Computed values

Calculations on Hg0.5Zn0.5S0.25Se0.75/Zn0.75Cd0.25S0.625Te0.375 on ZnSe(001) with HSE06 + SOC yield a computed band gap E_g of Hg0.5Zn0.5S0.25Se0.75 of 1.018 eV.